DFT results

Within r²SCAN, Zr3Tc (Immm) is found to have an enthalpy of formation of -0.23 eV per atom.